With DFT-r2SCAN, we obtain for ordered Mg3In0.5Ga0.5 (P4/mmm, tetragonal) an energy above the convex hull of 21 meV/atom, a cohesive energy of the solid of 2.03 eV/atom, a Fermi-level density of states of 0.38 per eV per atom, a band-structure Sommerfeld coefficient γ_band of 3.60 mJ/(mol K²) and a density of 3.24 g/cm3.
Calculations on ordered Mg2Ge0.5Sn0.5 (R-3m, rhombohedral) with DFT-PBEsol yield an absolute entropy at 298.15 K of 96.51 J/(mol K).
Calculations on MgSnF4 (P-1, triclinic) with DFT-r2SCAN yield a vib. entropy (50 K) of 15.6 J/(mol K), a vib. entropy (100 K) of 46.8 J/(mol K), a vib. entropy (200 K) of 108.6 J/(mol K), a vib. entropy (298 K) of 157.2 J/(mol K), a vib. entropy (600 K) of 253.2 J/(mol K) and a vib. entropy (1000 K) of 328.2 J/(mol K).
Calculations on Ti2WZn (P4/mmm) with DFT-r2SCAN yield an energy above the convex hull of 20 meV/atom, a cohesive energy of the solid of 4.84 eV/atom, a Fermi-level density of states of 0.83 per eV per atom, a band-structure Sommerfeld coefficient γ_band of 7.80 mJ/(mol K²), a density of 9.08 g/cm3 and a ΔH_f (incl. SOC) of -0.132 eV/atom.
With DFT-r2SCAN, we obtain for MgPt2Ga (P4/mmm, tetragonal) an energy above the convex hull of 5 meV/atom, a cohesive energy of the solid of 4.79 eV/atom, a Fermi-level density of states of 0.20 per eV per atom, a band-structure Sommerfeld coefficient γ_band of 1.88 mJ/(mol K²), a density of 13.46 g/cm3 and a ΔH_f (incl. SOC) of -0.780 eV/atom.
With r2SCAN+rVV10, we obtain for Zn4TeSe3 (P-43m) a vib. entropy (50 K) of 41.6 J/(mol K), a vib. entropy (100 K) of 112.8 J/(mol K), a vib. entropy (200 K) of 224.0 J/(mol K), a vib. entropy (298 K) of 297.6 J/(mol K), a vib. entropy (600 K) of 433.6 J/(mol K) and a vib. entropy (1000 K) of 534.4 J/(mol K).
Calculations on CoPdP (P4/nmm, tetragonal) with PBEsol+DMFT yield a Sommerfeld coefficient of 1.743 mJ/(mol K²).
Calculations on Y2RuCo3 (R-3m, rhombohedral) with PBEsol+DMFT yield a Sommerfeld coefficient of 33.900 mJ/(mol K²).
Calculations on BaInBi4 (F-43m, cubic) with r2SCAN+rVV10 yield an energy above the convex hull of 125 meV/atom, a cohesive energy of the solid of 2.81 eV/atom, a Fermi-level density of states of 0.41 per eV per atom, a band-structure Sommerfeld coefficient γ_band of 5.82 mJ/(mol K²), a density of 8.73 g/cm3 and a ΔH_f (incl. SOC) of -0.321 eV/atom.
Calculations on Ba6Ru2ON6 (R-3, rhombohedral) with DFT-r2SCAN yield a vib. entropy (50 K) of 74 J/(mol K), a vib. entropy (100 K) of 194 J/(mol K), a vib. entropy (200 K) of 378 J/(mol K), a vib. entropy (298 K) of 504 J/(mol K), a vib. entropy (600 K) of 748 J/(mol K) and a vib. entropy (1000 K) of 934 J/(mol K).
With DFT-r2SCAN, we obtain for ordered YAuGe0.5Si0.5 (P3m1, trigonal) an energy above the convex hull of 9 meV/atom, a cohesive energy of the solid of 4.85 eV/atom, a Fermi-level density of states of 0.27 per eV per atom, a band-structure Sommerfeld coefficient γ_band of 1.92 mJ/(mol K²), a density of 8.97 g/cm3 and a ΔH_f (incl. SOC) of -0.936 eV/atom.
With r2SCAN+U, we obtain for CaMnRuO6 (P312, trigonal) an isochoric molar heat capacity at 50 K of 22.5 J/(mol K), an isochoric molar heat capacity at 100 K of 65.7 J/(mol K), an isochoric molar heat capacity at 200 K of 132.3 J/(mol K), an isochoric molar heat capacity at 298 K of 170.1 J/(mol K), an isochoric molar heat capacity at 600 K of 207.9 J/(mol K) and an isochoric molar heat capacity at 1000 K of 217.8 J/(mol K).
With DFT-r2SCAN, we obtain for SrSnSi (C2/m) an energy above the convex hull of 68 meV/atom, a cohesive energy of the solid of 3.70 eV/atom, a Fermi-level density of states of 0.11 per eV per atom, a band-structure Sommerfeld coefficient γ_band of 0.78 mJ/(mol K²), a density of 4.57 g/cm3 and a ΔH_f (incl. SOC) of -0.462 eV/atom.
Calculations on Ti2Pd3Au4 (C2/m) with DFT-r2SCAN yield an energy above the convex hull of 3 meV/atom, a cohesive energy of the solid of 4.40 eV/atom, a Fermi-level density of states of 0.40 per eV per atom, a band-structure Sommerfeld coefficient γ_band of 8.37 mJ/(mol K²), a density of 13.91 g/cm3 and a ΔH_f (incl. SOC) of -0.496 eV/atom.
Calculations on BiGeF7 (P21, monoclinic) with DFT-r2SCAN yield an isochoric molar heat capacity at 50 K of 44.1 J/(mol K), an isochoric molar heat capacity at 100 K of 95.4 J/(mol K), an isochoric molar heat capacity at 200 K of 158.4 J/(mol K), an isochoric molar heat capacity at 298 K of 186.3 J/(mol K), an isochoric molar heat capacity at 600 K of 213.3 J/(mol K) and an isochoric molar heat capacity at 1000 K of 220.5 J/(mol K).
With DFT-r2SCAN, we obtain for Ca6Ag3Ge5 (Cm, monoclinic) an energy above the convex hull of 0.0 meV/atom, a cohesive energy of the solid of 3.51 eV/atom, a Fermi-level density of states of 0.40 per eV per atom, a band-structure Sommerfeld coefficient γ_band of 13.0 mJ/(mol K²) and a density of 4.64 g/cm3.